crystal  symmetry  case  functional  result
Rh2ZrIn  I4/mmm  -  r2SCAN  electron–phonon coupling constant λ 0.21; percentage of the electron-phonon coupling constant λ from the three lowest branches 47 %; SC transition temperature (Tc) 0.00 K; anisotropic Tc 0.00 K; Sommerfeld constant γ including the electron-phonon factor (1 + λ) 3.3 mJ/(K² mol of formula units); DOS at EF summed over both spin channels 0.29 per eV per atom
Cu2CdSnTe3Se  Cm  at 300 K  r2SCAN+rVV10  ω at 50% κph accumulation (100 nm grains) 37 cm-1; ω at 90% κph accumulation (100 nm grains) 83 cm-1